DFT results

hybrid DFT (HSE06) gives ScAg4 [I4/m] a unit cell volume (10 atoms) of 180.6 Å³.
DFT (r2SCAN) predicts that CV2Zn MAX phase has a unit cell volume of 94.32 Å³ and a number of formula units Z of 2.
PBE+D3 gives B2Co3Y [#191] a unit cell volume of 63.54 Å³ and a number of atoms in the cell of 6.
DFT (PBEsol) predicts that Na3Pb2Cl7 [Cm] has a unit cell volume of 596.9 Å³ and a number of atoms in the cell of 24.
DFT (PBEsol) predicts that CGe2 [#119] has a unit cell volume of 179.9 Å³ and a number of formula units Z of 4.
DFT (PBE) predicts that PtPdGe [P-62m] has a unit cell volume of 141.5 Å³, a number of atoms in the cell of 9 and a volume per atom of 15.72 Å³.
SCAN predicts that Te3Y [#63] has a unit cell volume of 487.0 Å³, a number of formula units Z of 4 and a volume per atom of 30.44 Å³.
DFT (r2SCAN) predicts that NiAlP [F-43m] has a unit cell volume of 160.2 Å³ and a number of atoms in the cell of 12.